With r2SCAN meta-GGA, we obtain for Sr2GaSn3 (Cm, no. 8) a permittivity at 633 nm (ε1) of 6.4 and a permittivity at 633 nm (ε2) of 24.